DFT results

vdW-DF3-opt2 run on C15 NbCr2 finished: Nb spin magnetic moment m_s = 0.00 μ_B, Cr spin magnetic moment m_s = 0.00 μ_B